Simulation summary

Task: estimate the r²SCAN result for TmNaCs2O3 (C2/m).
Answer: density 5.45 g/cm³ and energy above competing phases 115 meV/atom